## LiCaSn [P-6m2], (11-20) face, 9.7 Å thick film
mBEEF results
valence band maximum below the vacuum level: 3.56 eV

## CrO2 [I4/m]
r2SCAN+rVV10 results
shear modulus: 40 GPa
Young's modulus of elasticity: 109 GPa

## Cs2Bi2O5 [P1], -1.5% [100] uniaxial strain
BEEF-vdW results
volume per atom: 25.2 Å^3/atom

## Ba2MgS2I2 [I4/mmm]
HSE06+BSE results
n at 589 nm including e–h interaction: 2.341

## BaAg2SiTe4 [I222]
HSE06 hybrid DFT results
calculated energy band gap: 0.18 eV

## Sr3La2Sb4 [Pnma]
r2SCAN meta-GGA results
magnetization M: 0.00 Bohr magnetons per atom

## KBr [Pm-3m]
r2SCAN+rVV10 results
first-order pressure coefficient of the electronic gap: 185 meV/GPa
calculated V(dE_g/dV): -3.91 eV
calculated volume deformation potential of the minimum direct band gap: -4.24 eV
K: 21.1 GPa
measured: bulk modulus = 17 GPa (CsCl structure, high-pressure phase, equation-of-state fit extrapolated to zero pressure, high-pressure X-ray diffraction); KBr (NaCl structure, Fm-3m): pressure slope of the gap = 180 meV/GPa (from shift of lowest exciton absorption peak, up to 3 kbar, UV absorption under pressure)

## Mg2Zr2Ir3 [R-3m]
r2SCAN meta-GGA results
absorption cross section per unit volume of a small sphere in water from 400 to 700 nm: 17 μm²/μm³
absorption cross section per unit volume of a small sphere in water from 700 to 1350 nm: 5.9 μm²/μm³